| Formula | Symmetry | Method | Result |
|---|---|---|---|
| KIr2Sb2 | P4/nmm | r2SCAN+rVV10 | unit cell volume (10 atoms) 218.9 Å³ |
| trigonal lead magnesium sulfide PbMg₂S₃ | P3m1 | DFT-r2SCAN | unit cell volume 156.9 Å³; number of formula units Z 1 |
| orthorhombic discandium trisulfide (Sc₂S₃) | Fddd | DFT-HSE06 | unit cell volume 1706 Å³; number of atoms in the cell 80 |
| orthorhombic As3 Ga4 Sb1 | Pmm2 | DFT-r2SCAN | unit cell volume 193.6 Å³; number of atoms in the cell 8 |
| monoclinic hafnium tungsten titanium carbide HfW₂Ti₅C₈ | C2/m | PET-OMat-S (machine-learned potential) | unit cell volume 337.1 Å³; number of atoms in the cell 32; volume per atom 10.53 Å³ |
| SrSmCuSe3 | Cmcm | DFT-PBE | unit cell volume (Z = 4) 613.4 Å³ |
| monoclinic calcium iodate (Ca(IO₃)₂) | P2₁ | DFT-PBE | unit cell volume (Z = 2) 337.7 Å³ |
| MgGe(SO4)3 | R3c | DFT-r2SCAN | unit cell volume (hexagonal axes) 1302 Å³; number of atoms in the cell 102 |
| triclinic B7 H8 Li2 N5 | P1 | r2SCAN+rVV10 | unit cell volume (Z = 2) 389.4 Å³ |
| Al3AsN2 | Cmc21 | MACE-MPA-0 (machine-learned potential) | unit cell volume (Z = 4) 330.0 Å³ |
| tetragonal Ti-Pt-Ru compound TiPtRu₂ | P4/mmm | SOGGA | unit cell volume (4 atoms) 55.62 Å³ |
| monoclinic gadolinium molybdenum oxide GdMoO₅ | P2₁/c | DFT-r2SCAN | unit cell volume (28 atoms) 416.1 Å³ |